Simulation summary

According to r2SCAN, tetragonal CaLaPt5Ge2 (P4/mmm) has a ΔE_hull of 86 meV per atom, an atomisation energy per atom of 5.58 eV per atom, a Fermi-level density of states of 0.37 per eV per atom, a γ_bare of 7.74 mJ/(mol K²), a density of 12.8 g cm⁻³ and a ΔEf with SOC of -0.846 eV per atom.
At the r2SCAN level, hexagonal LaAuAs (P6_3/mmc) shows a ΔE_hull of 75 meV per atom, an atomisation energy per atom of 4.56 eV per atom, a Fermi-level density of states of 0.09 per eV per atom, a γ_bare of 0.66 mJ/(mol K²), a density of 9.42 g cm⁻³ and a ΔEf with SOC of -1.163 eV per atom.